Computed values

C17H16N2O5 (Cc) by HSE -> theoretical minimum direct band gap 2.49 eV, theoretical band gap with SOC 2.49 eV
C₅H₆Cl₂GaN (P-1) by HSE -> theoretical minimum direct band gap 4.98 eV, theoretical band gap with SOC 4.92 eV
cubic Sc2O3 (Ia-3) by vdW-DF3-opt2 -> theoretical minimum direct band gap 3.87 eV [measured: band gap = 5.9 eV (single crystal)]
NbTlLi₂S₄ (I-42m) by r²SCAN -> theoretical minimum direct band gap 1.97 eV, theoretical band gap with SOC 1.93 eV
Bi₂YCs₃S₆ (C2/m) by HSE -> theoretical minimum direct band gap 2.67 eV, theoretical band gap with SOC 2.10 eV, theoretical direct band gap with SOC 2.10 eV
Nb₂UO₇ (Cmcm) by HSE -> theoretical minimum direct band gap 1.68 eV
VSrOF₅ (Pbcm) by HSE -> theoretical minimum direct band gap 5.13 eV, theoretical band gap with SOC 5.13 eV
Sc3AlO6 (R-3) by GW (G0W0@r2SCAN) -> theoretical minimum direct band gap 7.32 eV, quasiparticle residue at the top of the valence band 0.78, quasiparticle renormalization factor Z at the CBM 0.80
AuSbTe (C2/c) by r2SCAN+rVV10 -> theoretical minimum direct band gap 0.52 eV, theoretical band gap with SOC 0.19 eV
BaSeO₃ (barium selenite) (P2₁/c) by r²SCAN -> theoretical minimum direct band gap 4.64 eV
Pb2V2O5(SeO3)2 (P-1), on the r2SCAN structure by PBEsol-1/2 -> theoretical minimum direct band gap 2.53 eV
ThP₂S₆ (P4₂/m) by HSE -> theoretical minimum direct band gap 3.65 eV
PbGe₃S₄ (Pm) by HSE -> theoretical minimum direct band gap 1.82 eV, theoretical band gap with SOC 1.05 eV
RbGdS₂O₈ (P2/c) by HSE -> theoretical minimum direct band gap 7.56 eV
GaCoEr₃S₇ (P6₃) by HSE (remark: 4f levels left out) -> theoretical minimum direct band gap 1.82 eV
SiP₂O₇ (silicon pyrophosphate) (P6₃/m) by HSE -> theoretical minimum direct band gap 8.19 eV, mass density 2.87 g/cm³, energy above the lowest-energy combination of other phases -35 meV/atom [measured: SiP2O7 (AIII, monoclinic, P21/c): density = 3.046 g/cm³ (single crystal, X-ray density, X-ray diffraction)]